[GGA-PBEsol] SrZnSbF (space group P4/nmm): conventional cell volume (Z = 2) = 170.2 Å³
[PBE+D3(BJ)] TaTiS2Se2 (space group P3m1): unit cell volume = 119.9 Å³, number of formula units Z = 1
[r2SCAN meta-GGA] TcMgB4 (space group Immm): unit cell volume (Z = 2) = 103.9 Å³, volume per atom = 8.660 Å³
[rev-vdW-DF2] WPdS2Se2 (space group P-3m1): unit cell volume (Z = 1) = 116.6 Å³
[vdW-DF-cx] potassium magnesium chloride (space group Pm-3m): unit-cell volume = 125.2 Å³, number of formula units Z = 1, volume per atom = 25.05 Å³
[r2SCAN+rVV10] CrLi2Cl4 (space group Cmmm): volume of the conventional unit cell (14 atoms) = 268.7 Å³, volume per atom = 19.19 Å³
[r2SCAN meta-GGA] GaInMn6Zr2Hf2 (space group P-3m1): unit cell volume (12 atoms) = 209.8 Å³
[r2SCAN meta-GGA] In2ThLa5 (space group P4/mmm): cell volume V (Z = 1) = 257.9 Å³
[PET-OMAD-S (machine-learned potential)] Zn2SeTe (space group I-42d): volume of the unit cell = 400.9 Å³, number of atoms in the cell = 16
[r2SCAN meta-GGA] ErRu2P2 (space group I4/mmm): unit cell volume (10 atoms) = 152.9 Å³
[r2SCAN meta-GGA] SnMoTi2 (space group Cmcm): cell volume V = 274.2 Å³, number of formula units Z = 4
[GGA-PBE] KTlF3 (space group Fm-3m): conventional cell volume = 874.4 Å³, number of formula units Z = 8, volume per atom = 21.86 Å³